compound & symmetry & case & theory & result & lab value \\
\hline
rutile-type iridium dioxide & - & - & LDA & density of states within about 0.2 eV of the Fermi level 0.461 states/eV per atom & - \\
Co$_{2}$CuNb & P4/mmm & at the lattice parameters of NbCo$_{2}$Al & GGA-PBE & density of states within about 0.2 eV of the Fermi level 1.434 states/eV per atom; mean Fermi velocity 2.655 10⁵ m/s & - \\
NbRh3 & Pm-3m & on the lattice of HfRh3 & GGA-PBE & density of states within about 0.2 eV of the Fermi level 0.592 states/eV per atom; mean Fermi velocity 5.076 10⁵ m/s & - \\
Rh$_{2}$TiW & P4/mmm & (110) slab, film 5.9 angstroms in thickness & rev-vdW-DF2 & density of states within about 0.2 eV of the Fermi level 0.975 states/eV per atom & - \\
AgAl$_{4}$ & I4/m & at the lattice parameters of CuAl$_{4}$ & PBE+SOC & density of states within about 0.2 eV of the Fermi level 0.339 states/eV per atom & - \\
rutile ruthenium oxide & - & uniaxial ε_[110] = +2.25%, ε$_{⊥}$ = 0 & LDA & density of states within about 0.2 eV of the Fermi level 0.606 states/eV per atom; energy relative to the unstrained cell 8.006 meV/atom; uniaxial stress, positive in tension 11.77 GPa & - \\
Ge$_{3}$Pt$_{2}$ & P-3m1 & - & GGA-PBEsol & density of states within about 0.2 eV of the Fermi level 0.480 states/eV per atom & - \\
INNb & - & 2D form & rev-vdW-DF2 & density of states within about 0.2 eV of the Fermi level 0.554 states/eV per atom & - \\
AgPt$_{2}$Ru & P3m1 & - & vdW-DF2 & density of states within about 0.2 eV of the Fermi level 1.473 states/eV per atom; mean Fermi velocity 2.570 10⁵ m/s & - \\
Nb$_{2}$Ti & P-3m1 & - & GGA-PBEsol & density of states within about 0.2 eV of the Fermi level 1.428 states/eV per atom; mean Fermi velocity 2.787 10⁵ m/s; shear modulus (Hill average) 39.41 GPa; Young's modulus (Hill average) 109.2 GPa; elastic constant C11 207.6 GPa; elastic constant C12 146.2 GPa & - \\
Pd2CuSb & P3m1 & - & r²SCAN & density of states within about 0.2 eV of the Fermi level 0.391 states/eV per atom; mean Fermi velocity 5.442 10⁵ m/s; Drude plasma energy (mean over directions) 4.909 eV; Drude plasma energy (in the basal plane) 5.317 eV; Drude plasma energy (along c) 3.967 eV; resistivity times mean free path, ρλ (mean over directions) 14.02 10⁻¹⁶ Ω m² & - \\
ruthenium metal (Ru) & - & at 6 GPa & GGA-PBEsol & density of states within about 0.2 eV of the Fermi level 0.746 states/eV per atom; mean Fermi velocity 7.155 10⁵ m/s; shear modulus (Hill average) 226.5 GPa; Young's modulus (Hill average) 566.8 GPa; elastic constant C11 673.5 GPa; elastic constant C12 231.7 GPa & Ru (hcp, P63/mmc) at ambient pressure: shear modulus = 173 GPa, Young's modulus = 432 GPa, C11 = 562.6 GPa (single crystal, 298 K), C12 = 188 GPa (300 K) \\